Computed values

[r2SCAN meta-GGA] Hf3Ru4Ge (Pmmm): electrons per atom (filled shells, Hf 5d) = 2.8, band centre from the Fermi level (filled shells, Hf 5d) = -3.34 eV, electrons per atom (filled shells, Ru 4d) = 7.4, band centre from the Fermi level (filled shells, Ru 4d) = -2.99 eV, electrons per atom (filled shells, Ge 4s) = 1.3, band centre from the Fermi level (filled shells, Ge 4s) = -10.06 eV
[r²SCAN+rVV10] RbNaLiBi (R3m): electrons per atom (filled shells, Rb 4p) = 6.0, band centre from the valence band top (filled shells, Rb 4p) = -12.28 eV, electrons per atom (filled shells, Bi 6s) = 1.8, band centre from the valence band top (filled shells, Bi 6s) = -9.59 eV, electrons per atom (filled shells, Bi 6p) = 4.7, band centre from the valence band top (filled shells, Bi 6p) = -0.98 eV
[r²SCAN+rVV10] C6H2O2Br4 (P2_1/c): electrons per atom (filled shells, Br 4p) = 5.0, band centre from the valence band top (filled shells, Br 4p) = -3.01 eV
[r2SCAN meta-GGA] Cs2RbFe(CN)6 (P2_1/c): electrons per atom (filled shells, Cs 5p) = 6.0, band centre from the valence band top (filled shells, Cs 5p) = -6.91 eV, electrons per atom (filled shells, Rb 4p) = 6.0, band centre from the valence band top (filled shells, Rb 4p) = -8.89 eV, electrons per atom (filled shells, Fe 3d) = 6.6, band centre from the valence band top (filled shells, Fe 3d) = -2.15 eV
[r²SCAN+rVV10] Cs3Cu2SnBr9 (P-3m1): electrons per atom (filled shells, Cs 5p) = 6.0, band centre from the Fermi level (filled shells, Cs 5p) = -7.68 eV, electrons per atom (filled shells, Cu 3d) = 9.7, band centre from the Fermi level (filled shells, Cu 3d) = -1.71 eV, electrons per atom (filled shells, Sn 5s) = 1.5, band centre from the Fermi level (filled shells, Sn 5s) = -6.77 eV
[r2SCAN meta-GGA] Sc3TiTa3N8 (R-3m): electrons per atom (filled shells, N 2p) = 4.2, band centre from the Fermi level (filled shells, N 2p) = -4.91 eV
[r²SCAN+U] TiNbO4 (P-1): electrons per atom (filled shells, Ti 3d) = 2.1, band centre from the valence band top (filled shells, Ti 3d) = -3.31 eV, electrons per atom (filled shells, Nb 4d) = 2.5, band centre from the valence band top (filled shells, Nb 4d) = -6.20 eV, electrons per atom (filled shells, O 2p) = 4.9, band centre from the valence band top (filled shells, O 2p) = -4.91 eV
[r2SCAN meta-GGA] La3RhC4 (C2/m): electrons per atom (filled shells, C 2p) = 3.0, band centre from the Fermi level (filled shells, C 2p) = -4.89 eV
[r²SCAN+rVV10] NiPtBi4 (P2/m): electrons per atom (filled shells, Bi 6p) = 3.1, band centre from the Fermi level (filled shells, Bi 6p) = -2.91 eV
[r2SCAN meta-GGA] GdIrCu (Imma): electrons per atom (filled shells, Cu 3d) = 9.7, band centre from the Fermi level (filled shells, Cu 3d) = -3.22 eV
[r2SCAN meta-GGA] LaIrGeO (P4/nmm): electrons per atom (filled shells, La 5d) = 1.4, band centre from the Fermi level (filled shells, La 5d) = -3.89 eV, electrons per atom (filled shells, La 4f) = 0.2, band centre from the Fermi level (filled shells, La 4f) = -3.07 eV, electrons per atom (filled shells, Ir 5d) = 8.1, band centre from the Fermi level (filled shells, Ir 5d) = -2.69 eV
[r²SCAN+rVV10] C8H16CuN6O7 (P-1): electrons per atom (filled shells, Cu 3d) = 9.3, band centre from the valence band top (filled shells, Cu 3d) = -2.46 eV, electrons per atom (filled shells, C 2p) = 2.5, band centre from the valence band top (filled shells, C 2p) = -5.61 eV, electrons per atom (filled shells, O 2p) = 4.8, band centre from the valence band top (filled shells, O 2p) = -4.45 eV
[r2SCAN meta-GGA] Y11Pt4Al9 (Cmmm): electrons per atom (filled shells, Y 4d) = 2.1, band centre from the Fermi level (filled shells, Y 4d) = -2.33 eV, electrons per atom (filled shells, Pt 5d) = 8.9, band centre from the Fermi level (filled shells, Pt 5d) = -3.83 eV, electrons per atom (filled shells, Al 3p) = 2.3, band centre from the Fermi level (filled shells, Al 3p) = -2.19 eV
[r2SCAN meta-GGA] La5AlSn2 (I4/mcm): electrons per atom (filled shells, La 5d) = 2.2, band centre from the Fermi level (filled shells, La 5d) = -1.39 eV, electrons per atom (filled shells, La 4f) = 0.1, band centre from the Fermi level (filled shells, La 4f) = -0.98 eV, electrons per atom (filled shells, Al 3p) = 2.3, band centre from the Fermi level (filled shells, Al 3p) = -1.01 eV
[r2SCAN meta-GGA] CeU2S5 (Pna21): electrons per atom (filled shells, Ce 5d) = 1.7, electrons per atom (filled shells, Ce 4f) = 1.2, band centre from the valence band top (filled shells, Ce 4f) = -0.50 eV, electrons per atom (filled shells, U 6d) = 2.2, electrons per atom (filled shells, U 5f) = 3.0, band centre from the valence band top (filled shells, U 5f) = -0.76 eV
[r²SCAN+rVV10] La3MnSe6 (Cmc2_1): electrons per atom (filled shells, La 5d) = 1.8, electrons per atom (filled shells, La 4f) = 0.2, band centre from the Fermi level (filled shells, La 4f) = -1.27 eV, electrons per atom (filled shells, Mn 3d) = 5.3, band centre from the Fermi level (filled shells, Mn 3d) = -2.81 eV, electrons per atom (filled shells, Se 4p) = 4.7